Simulation summary

monoclinic SnTiF6 [No. 13] by r2SCAN+rVV10 → Ti-site Vzz 4.55 ×10²¹ V/m², Ti-site field-gradient asymmetry parameter 0.06, Ti quadrupolar coupling constant CQ (absolute value) 27.2 MHz, highest-frequency Ti NQR line 5.83 MHz, Sn-site Vzz -15.9 ×10²¹ V/m², Sn-site field-gradient asymmetry parameter 0.45
tetragonal Ba4SbPO [No. 107] by r2SCAN+rVV10 → bulk elastic modulus 40 GPa
rhombohedral ZnNi2As2 [No. 160] by r2SCAN+rVV10 → mass density 7.51 g/cm^3, energy above the lowest-energy combination of other phases 104 meV atom⁻¹, E_coh per atom 3.71 eV/atom, density of states at the Fermi level 0.53 per eV per atom
cubic MnMoTa2 [No. 225] by r²SCAN (remark: metallic, and in good metals electrons carry most of the heat) → B/G 2.48, longitudinal speed of sound 4.99 km/s, shear sound velocity 2.56 km/s, vm 2.87 km/s, Debye temperature 342 K, minimum lattice thermal conductivity 0.90 W m⁻¹ K⁻¹